Calculated properties

formula	symmetry	theory	result
Cu2HgS3SeSn	Cm	MACE-MPA-0 (machine-learned potential)	unit cell volume 365.1 Å³; number of atoms in the cell 16
molybdenum nickel phosphide (Mo2NiP)	C2/m	GGA-PBE	unit cell volume 422.4 Å³; number of formula units Z 8; volume per atom 13.20 Å³
BaTiO3	Amm2	GGA-PBE	conventional cell volume 136.9 Å³; number of formula units Z 2; volume per atom 13.69 Å³
CN4Ta2W3	P-6m2	r2SCAN meta-GGA	cell volume V (10 atoms) 105.6 Å³
InScN2	R3m	PET-OMat-S (machine-learned potential)	unit cell volume (hexagonal axes) 368.4 Å³; number of formula units Z 6
titanium indium oxide (Ti6In2O)	P-3m1	GGA-PBEsol	unit cell volume 141.4 Å³; number of formula units Z 1
strontium tantalum oxide (Sr3Ta2O8)	R-3m	AM05	volume of the unit cell (hexagonal axes, Z = 3) 605.9 Å³
Ta2SbO7	P1	r2SCAN+rVV10	volume of the conventional unit cell (Z = 8) 972.8 Å³
tungsten carbide (W6C5)	C2/m	PET-OMat-S (machine-learned potential)	volume of the unit cell 243.0 Å³; number of formula units Z 2
yttrium scandium gallium nitride (YSc2Ga3N6)	P3m1	GGA-PBEsol	cell volume (12 atoms) 129.8 Å³
C4SiSn3	P3m1	PET-OMat-S (machine-learned potential)	cell volume V 120.1 Å³; number of formula units Z 1; volume per atom 15.01 Å³
lead cadmium bromide (PbCdBr4)	I4_1/a	optB86b-vdW	cell volume V (Z = 4) 757.2 Å³; volume per atom 31.55 Å³